Compound  Symmetry  Method  Remark  Result  lab value
La2SiP  No. 63  Boltzmann equation in r2SCAN  without scattering by electrons; metallic, and in good metals electrons carry most of the heat; the lattice part leaves out scattering by electrons, so may be too high  κ_ph anisotropy ratio (max/min, 300 K, r2SCAN-BTE) 3.08; lowest directional κ_L at 300 K (r2SCAN, phonon BTE) 4.01 W/mK; mean κ_lat at T = 300 K obtained by solving the phonon Boltzmann equation with r2SCAN force constants 9.25 W/mK  -
Ge2Te3  No. 162  Boltzmann equation in r2SCAN+rVV10  without scattering by electrons  κ_ph anisotropy ratio (max/min, 300 K, r2SCAN-BTE) 2.51; lattice thermal conductivity along the least conductive direction at 300 K (dispersion-corrected r2SCAN) 0.95 W/mK  -
Ba3MoN3  No. 176  Boltzmann equation in r2SCAN  without scattering by electrons; metallic, and in good metals electrons carry most of the heat; the lattice part leaves out scattering by electrons, so may be too high  κ_ph anisotropy ratio (max/min, 300 K, r2SCAN-BTE) 2.01; lowest directional κ_L at 300 K (r2SCAN, phonon BTE) 1.76 W/mK; mean κ_lat at T = 300 K obtained by solving the phonon Boltzmann equation with r2SCAN force constants 2.36 W/mK; average lattice thermal conductivity at 300 K for a grain size of 20 nm (r2SCAN) 0.918 W/mK  -
Cu3SbTe4  No. 121  Boltzmann equation in r2SCAN  without scattering by electrons; metallic, and in good metals electrons carry most of the heat; the lattice part leaves out scattering by electrons, so may be too high  κ_ph anisotropy ratio (max/min, 300 K, r2SCAN-BTE) 1.24; lowest directional κ_L at 300 K (r2SCAN, phonon BTE) 5.13 W/mK; mean κ_lat at T = 300 K obtained by solving the phonon Boltzmann equation with r2SCAN force constants 5.93 W/mK  Cu3SbTe4 (phase not stated): thermal conductivity 5 W/(m K) (300 K)
Ag2FeSnTe4  No. 121  Boltzmann equation in r2SCAN  without scattering by spins  κ_ph anisotropy ratio (max/min, 300 K, r2SCAN-BTE) 1.34; lowest directional κ_L at 300 K (r2SCAN, phonon BTE) 1.75 W/mK; mean κ_lat at T = 300 K obtained by solving the phonon Boltzmann equation with r2SCAN force constants 2.15 W/mK  -